DFT results

Compound	Space group	Functional	Remark	Result
SnSi₅N₈	Pm	PET-OMAD-S+D3(BJ) (machine-learned potential)	-	cell volume 155.8 Å³; number of formula units Z 1
BaSrAu₄	Immm	PET-OMat-S (machine-learned potential)	-	unit cell volume 335.6 Å³; number of formula units Z 2
Ti₄Cd₃Hg	I4/mmm	BEEF-vdW	-	volume of the conventional unit cell 309.7 Å³; number of atoms in the cell 16; volume per atom 19.35 Å³
BaNb2O6	Fd-3m	DFT-r2SCAN	-	unit-cell volume 1102 Å³; number of formula units Z 8; volume per atom 15.31 Å³
YRhAuIn	Pmmm	rev-vdW-DF2	-	cell volume (Z = 1) 78.42 Å³
Ta₄NbW₃	Pmmm	DFT-r2SCAN	-	unit cell volume (Z = 1) 136.6 Å³; volume per atom 17.07 Å³
InFeO₃	Pm-3m	SevenNet-0 (machine-learned potential)	-	volume of the conventional unit cell (5 atoms) 56.95 Å³
Fe₂PtNi	Pmmm	DFT-PBEsol	-	unit cell volume (4 atoms) 48.66 Å³; volume per atom 12.16 Å³
Cr₄WC₄N	R-3m	DFT-r2SCAN	-	cell volume (hexagonal axes, Z = 3) 280.4 Å³
Ti₆PdSn	P3	DFT-r2SCAN	-	cell volume (24 atoms) 405.7 Å³; volume per atom 16.91 Å³
Mg₂NiCd₂Zn	F222	DFT-PBEsol	-	unit cell volume (48 atoms) 840.4 Å³
HfPd₉Sn₂	P4/mmm	DFT-PBEsol	-	unit cell volume (Z = 1) 187.4 Å³
MgZn₄Se₂STe₂	Cm	DFT-r2SCAN	-	unit cell volume 500.4 Å³; number of formula units Z 2; volume per atom 25.02 Å³
NaGeCl₃	R3c	mBEEF	-	volume of the conventional unit cell (hexagonal axes) 913.5 Å³; number of atoms in the cell 30
LiNiO₂	I4₁/amd	r2SCAN+U+rVV10	-	cell volume V 264.0 Å³; number of formula units Z 8
InAlP₂	P-4m2	DFT-r2SCAN	-	conventional cell volume 184.0 Å³; number of atoms in the cell 8
Nb2SiO7	P-1	r2SCAN+rVV10	-	cell volume 506.8 Å³; number of formula units Z 4
CaAg3In2	P6/mmm	DFT-r2SCAN	-	cell volume V (6 atoms) 134.8 Å³; volume per atom 22.46 Å³
CsRbSrSi₄	P2₁	DFT-r2SCAN	-	cell volume (Z = 4) 941.4 Å³
W₃Co₃Pt₂	Pmm2	DFT-r2SCAN	-	unit cell volume (8 atoms) 113.3 Å³
MgTiO₃	Cmcm	r2SCAN+D3(BJ)	-	unit cell volume (20 atoms) 190.8 Å³
Ge₃C	R3m	DFT-r2SCAN	-	unit-cell volume (hexagonal axes) 206.9 Å³; number of atoms in the cell 12
Er₅Ni₂In₄	Pbam	DFT-PBE	-	cell volume V 504.7 Å³; number of atoms in the cell 22
SiSn	P3m1	DFT-PBEsol	-	conventional cell volume 214.8 Å³; number of formula units Z 4
CdIn2SiO6	P-6m2	MACE-MPA-0 (machine-learned potential)	-	unit cell volume (10 atoms) 133.5 Å³
KB₃O₅	P2₁/c	revPBE+D3	-	unit-cell volume (Z = 12) 1326 Å³
AgCuFe₂O₄	P-6m2	DFT-r2SCAN	doubtful: it relaxed to a cell whose proportions differ from the given one's by over 8%	cell volume (Z = 1) 95.01 Å³
Ba2SrSn3O9	P-3m1	MACE-MPA-0 (machine-learned potential)	-	volume of the conventional unit cell (15 atoms) 215.9 Å³
Ag₂La₂MgTe₅	R3m	r2SCAN+rVV10	-	volume of the unit cell (hexagonal axes, Z = 3) 1010 Å³; volume per atom 33.65 Å³
hexagonal Na₃Bi	P6₃/mmc	DFT-PBEsol	-	unit-cell volume 243.6 Å³; number of atoms in the cell 8
Zr2Pd2InP	I-42d	PET-OMAD-S (machine-learned potential)	-	unit cell volume (Z = 4) 464.0 Å³
LaIr2	Fd-3m	DFT-HSE06	-	cell volume V (24 atoms) 451.0 Å³